DFT results

Within r²SCAN+U and HSE06, Mn₄Sr₃BaO₁₂ in P6̄m2, hexagonal (remark: signs depend on the cell's orientation) is found to have a piezoelectric stress constant (e22) of 0.13 C/m².

Tl4SnSe8 in R3m (-1.5% uniaxial strain along [0001]) was studied in PBEsol, where its E_strained − E_unstrained equals 0.872 meV/atom and its uniaxial normal stress (compression negative) equals -0.620 GPa.

Within r²SCAN, Cu₂PtRh in C2/m, monoclinic is found to have a shear modulus of 85.2 GPa, a Young's modulus (Y) of 226 GPa, a ν of 0.33, a ρ_calc of 13.4 g cm⁻³, a hydrostatic bulk modulus of 215 GPa and an A^U of 0.78.

Within r²SCAN, the neutral point defect V_{Cu} in Cu₂CaO₃ in Cmmm, orthorhombic (Cu-rich) is found to have a formation energy of the unrelaxed defect of 3.09 eV and a total magnetic moment change ΔM of 1 μB.